formula; space group; method; result
AlF6Sb; R-3; DFT-r2SCAN; "cell volume (hexagonal axes, 24 atoms) 324.7 Å³; volume per atom 13.53 Å³"
Ca2CuO4Sb; P4/mmm; MACE-MPA-0 (machine-learned potential); unit cell volume (Z = 1) 113.2 Å³
Ga5Te6; C2/m; DFT-HSE06; "cell volume (22 atoms) 573.8 Å³; volume per atom 26.08 Å³"
GeSb2Te4; R3m; DFT (LDA); unit cell volume (hexagonal axes, 21 atoms) 616.9 Å³
K2NiF4-type F4FeK2; -; r²SCAN+U+rVV10; unit cell volume (14 atoms) 219.9 Å³
HfMg2Zr2; I4/mmm; DFT-r2SCAN; "unit cell volume (Z = 2) 226.3 Å³; volume per atom 22.63 Å³"
AuS3Ta; Cmcm; DFT-PBEsol; "cell volume V 357.8 Å³; number of formula units Z 4"
P2W; C2/m; DFT-r2SCAN; "unit cell volume (Z = 4) 176.4 Å³; volume per atom 14.70 Å³"
Cu5Mo; Cmmm; HSEsol; "unit cell volume 145.5 Å³; number of formula units Z 2; volume per atom 12.13 Å³"
Cu; Im-3m; optB88-vdW; unit-cell volume (2 atoms) 24.52 Å³
TiW4; Fmmm; PET-MAD-S 1.6 (machine-learned potential); "unit cell volume 320.5 Å³; number of formula units Z 4"
CoCrF7; I4/m; r²SCAN+U+rVV10; cell volume V (Z = 8) 856.1 Å³
AsBaBrMg; P4/nmm; TM; "unit-cell volume (Z = 2) 227.9 Å³; volume per atom 28.48 Å³"
GaRhTh; P-62m; DFT-r2SCAN; unit cell volume (9 atoms) 182.9 Å³
Co2O5Zn; C2/m; DFT-PBEsol; unit cell volume (32 atoms) 300.2 Å³
O4Se2TeZn3; P2_1; r²SCAN+rVV10; unit cell volume (Z = 8) 1435 Å³
B4CrY; Pbam; DFT-PBEsol; "unit-cell volume 228.7 Å³; number of formula units Z 4"
BePbS2; Pmc21; B1WC; conventional cell volume (8 atoms) 179.8 Å³
TbAs; I4/mmm; DFT-PBE; cell volume (4 atoms) 101.1 Å³
STeZn2; P3m1; Stillinger-Weber (force field); "cell volume 97.13 Å³; number of formula units Z 1"
Ni3Pd3Sn2; Pmm2; SevenNet-l3i5 (machine-learned potential); "unit cell volume 120.3 Å³; number of formula units Z 1; volume per atom 15.03 Å³"
Cs2LuS4Sc; R-3m; SevenNet-0 (machine-learned potential); unit cell volume (hexagonal axes, Z = 3) 658.1 Å³
Li2ZrP2; P-3m1; DFT-r2SCAN; "cell volume 85.35 Å³; number of atoms in the cell 5"
AgO3Ta; R-3c; B3LYP; "volume of the unit cell (hexagonal axes) 375.6 Å³; number of formula units Z 6"
InAl7N5P3; Pm; r²SCAN+D3(BJ); "cell volume 226.3 Å³; number of atoms in the cell 16; volume per atom 14.15 Å³"
chalcopyrite CuGaTe2; -; PBEsol+D3; "unit cell volume 423.9 Å³; number of atoms in the cell 16"
NpSe3SnTl; P2_1/m; r²SCAN+rVV10; "unit cell volume 364.0 Å³; number of formula units Z 2"
As5In6P; C222; GFN1-xTB (tight binding); cell volume (Z = 2) 667.7 Å³
CsCl-type HgLa; -; DFT-PBEsol; "cell volume V 56.54 Å³; number of atoms in the cell 2"
Cd3SeTe2; P6_3mc; r²SCAN+D4; volume of the unit cell (12 atoms) 393.2 Å³
CsPt4; P6_3/mmc; DFT-r2SCAN; "cell volume (Z = 4) 614.2 Å³; volume per atom 30.71 Å³"
LiZn3; Pm-3m; DFT-r2SCAN; "cell volume 56.00 Å³; number of formula units Z 1"